compound; space group; functional; result
AuIrS2; P63/mmc, No. 194; r²SCAN; "highest phonon frequency 457 cm-1; mean phonon frequency 241 cm-1; Debye temperature of the mean phonon frequency 463 K; widest phonon gap 106 cm-1; zero point energy 44.9 meV/atom; isochoric specific heat at 298 K 0.191 J/(g K)"
Fe5Co3; Im-3m, No. 229; r²SCAN; "highest phonon frequency 325 cm-1; mean phonon frequency 237 cm-1; Debye temperature of the mean phonon frequency 454 K; widest phonon gap 0 cm-1; zero point energy 44.0 meV/atom; isochoric specific heat at 298 K 0.391 J/(g K)"
HfZr2Se6; P-3m1, No. 164; r2SCAN+rVV10; "highest phonon frequency 267 cm-1; mean phonon frequency 146 cm-1; Debye temperature of the mean phonon frequency 279 K; widest phonon gap 0 cm-1; zero point energy 27.1 meV/atom; isochoric specific heat at 298 K 0.257 J/(g K)"
AgGaGeSe4; I-4, No. 82; r2SCAN+rVV10; "highest phonon frequency 292 cm-1; highest longitudinal phonon frequency at gamma 292 cm-1; mean phonon frequency 150 cm-1; Debye temperature of the mean phonon frequency 288 K; widest phonon gap 30 cm-1; zero point energy 28.0 meV/atom"
Li2UO4; Pnma; r²SCAN; "highest phonon frequency 818 cm-1; highest longitudinal phonon frequency at gamma 818 cm-1; mean phonon frequency 344 cm-1; Debye temperature of the mean phonon frequency 659 K; widest phonon gap 0 cm-1; zero point energy 63.9 meV/atom"
Ba3NiRu2O9; P63/mmc; r2SCAN+U; "highest phonon frequency 749 cm-1; mean phonon frequency 304 cm-1; Debye temperature of the mean phonon frequency 584 K; widest phonon gap 25 cm-1; zero point energy 56.6 meV/atom; isochoric specific heat at 298 K 0.372 J/(g K)"
Ag3NbTe2Se2; Cmm2, No. 35; r2SCAN+rVV10; "highest phonon frequency 291 cm-1; highest longitudinal phonon frequency at gamma 288 cm-1; mean phonon frequency 129 cm-1; Debye temperature of the mean phonon frequency 247 K; widest phonon gap 41 cm-1; zero point energy 24.0 meV/atom"
Cs2H6TeO6Cl2; P21/c; r²SCAN; "highest phonon frequency 3487 cm-1; highest longitudinal phonon frequency at gamma 3487 cm-1; mean phonon frequency 758 cm-1; Debye temperature of the mean phonon frequency 1454 K; widest phonon gap 2164 cm-1; zero point energy 140.9 meV/atom"